First-principles data

r2SCAN predicts that brannerite-type ZnV2O6 (C2/m) has a unit cell volume of 200.5 Å³ and a number of atoms in the cell of 18.
PET-OMAD-S (machine-learned potential) predicts that tetragonal Mo$_4$W$_2$TaTi (P4/mmm) has a unit cell volume (8 atoms) of 124.8 Å³ and a volume per atom of 15.60 Å³.
HSEsol predicts that tetragonal GaZn$_2$Ti$_3$ (P4/mmm) has a unit cell volume (6 atoms) of 89.60 Å³.
PET-OMat-S (machine-learned potential) gives YScBN3 (Imm2) a unit cell volume of 143.4 Å³ and a number of formula units Z of 2.
HSE06 predicts that Ni4W (I4/m) has a unit cell volume (10 atoms) of 113.0 Å³.
PBEsol+D3 predicts that rhombohedral COS (R3m) has a unit cell volume (hexagonal axes, 9 atoms) of 159.3 Å³ and a volume per atom of 17.70 Å³.
PBEsol gives monoclinic Ga$_3$AlO$_4$ (C2) a unit cell volume of 211.9 Å³ and a number of formula units Z of 2.
PBE+D3(BJ) gives monoclinic ZrHfS$_6$ (Pm) a unit cell volume of 160.3 Å³ and a number of formula units Z of 1.